crystal & space group & functional & remark & result \\
\hline
tetragonal ordered Al$_{0.5}$In$_{0.5}$P & No. 123 & SevenNet-l3i5 (machine-learned potential) & - & unit cell volume (4 atoms) 74.92 Å³ \\
monoclinic FeCu$_{4}$S$_{12}$ & No. 10 & DFT (PBE) & - & unit-cell volume 288.5 Å³; number of atoms in the cell 17 \\
rhombohedral ZnCd$_{4}$Se$_{5}$ & No. 160 & r2SCAN+rVV10 & - & volume of the unit cell (hexagonal axes) 816.0 Å³; number of formula units Z 3 \\
monoclinic NiMgO$_{2}$ & No. 10 & r2SCAN+U & - & unit cell volume (Z = 8) 295.0 Å³ \\
tetragonal GaAuV$_{2}$ & No. 123 & DFT (r2SCAN) & - & unit-cell volume 59.92 Å³; number of atoms in the cell 4 \\
WMoS2Se2 & P3m1 & PBE+D3(BJ) & - & conventional cell volume 222.4 Å³; number of atoms in the cell 12 \\
hexagonal Cu$_{3}$Ru & No. 187 & DFT (PBEsol) & - & cell volume V 48.27 Å³; number of formula units Z 1 \\
rhombohedral manganese bismuth telluride & No. 166 & BLYP & it relaxed far from the starting structure & cell volume V (hexagonal axes, Z = 3) 1033 Å³ \\
rhombohedral GaCu$_{2}$AuSc$_{4}$ & No. 166 & hybrid DFT (HSE06) & - & cell volume (hexagonal axes, Z = 3) 440.4 Å³ \\
Ni5Ag3In4 & P3m1 & MACE-MPA-0 (machine-learned potential) & - & unit-cell volume 191.7 Å³; number of formula units Z 1 \\
hexagonal ZnHgSSe & No. 186 & DFT (PBEsol) & - & unit cell volume 191.2 Å³; number of atoms in the cell 8 \\
trigonal MoTiSnSe$_{6}$ & No. 156 & rev-vdW-DF2 & - & unit cell volume (9 atoms) 203.2 Å³ \\
triclinic C$_{11}$H$_{24}$Cl$_{6}$Ga$_{2}$Te$_{2}$ & No. 2 & HSE06+D3 & - & volume of the conventional unit cell (90 atoms) 1202 Å³ \\
monoclinic Pt$_{3}$CoFe$_{2}$ & No. 10 & hybrid DFT (HSE06) & - & unit cell volume (Z = 1) 84.96 Å³ \\
monoclinic In$_{2}$GeSiO$_{7}$ & No. 8 & revPBE & - & conventional cell volume (Z = 2) 291.7 Å³; volume per atom 13.26 Å³ \\
monoclinic CdPb$_{3}$Te$_{4}$ & No. 12 & hybrid DFT (HSE06) & - & volume of the unit cell (16 atoms) 526.1 Å³; volume per atom 32.88 Å³ \\
monoclinic YLi$_{2}$AsO$_{4}$ & No. 10 & MACE-MPA-0 (machine-learned potential) & - & cell volume (8 atoms) 93.52 Å³ \\
Ga2SSeTe & Cc & MACE-MPA-0+D3(BJ) (machine-learned potential) & - & unit cell volume (20 atoms) 519.7 Å³ \\
cubic scandium nitride & - & DFT (r2SCAN) & - & unit cell volume 91.12 Å³; number of formula units Z 4 \\
monoclinic Cd$_{2}$Ca$_{4}$AsPSb$_{2}$ & No. 8 & DFT (PBEsol) & - & unit cell volume 530.3 Å³; number of atoms in the cell 20 \\
SbS2 & C2/m & r2SCAN+rVV10 & - & unit cell volume (12 atoms) 320.6 Å³ \\
Mo6SbS8 & R-3 & CHGNet 0.3.0 (machine-learned potential) & - & cell volume V (hexagonal axes, 45 atoms) 851.3 Å³ \\
cubic ytterbium hexaboride & No. 221 & r2SCAN-L & - & unit-cell volume (Z = 1) 69.44 Å³; volume per atom 9.920 Å³ \\
tetragonal Al$_{4}$Cd$_{3}$PtSr$_{2}$ & No. 115 & hybrid DFT (HSE06) & - & cell volume 231.2 Å³; number of formula units Z 1 \\
hexagonal CoMn$_{5}$ & No. 189 & PET-OMat-S (machine-learned potential) & - & conventional cell volume (Z = 1) 63.41 Å³; volume per atom 10.57 Å³ \\
tetragonal In$_{2}$MgSr$_{3}$ & No. 123 & hybrid DFT (HSE06) & - & unit cell volume (Z = 1) 209.3 Å³ \\
trigonal ordered PtS$_{1.5}$Te$_{0.5}$ & No. 156 & BEEF-vdW & doubtful: it relaxed to a cell whose proportions differ from the given one's by over 8% & cell volume 137.4 Å³; number of atoms in the cell 6; volume per atom 22.91 Å³ \\
TaO(AsO4) & Pnma & DFT (r2SCAN) & - & conventional cell volume (Z = 4) 441.6 Å³ \\
monoclinic GeHf$_{2}$N$_{4}$ & No. 6 & PET-OMat-S (machine-learned potential) & - & volume of the unit cell 211.8 Å³; number of formula units Z 2 \\
trigonal MoSiGe & No. 153 & MACE-MPA-0 (machine-learned potential) & - & volume of the unit cell (9 atoms) 129.5 Å³ \\
monoclinic AlGe & No. 14 & DFT (r2SCAN) & - & cell volume V (8 atoms) 168.0 Å³ \\
rock-salt mercury selenide & - & PET-OMAD-S (machine-learned potential) & - & cell volume V (8 atoms) 181.9 Å³ \\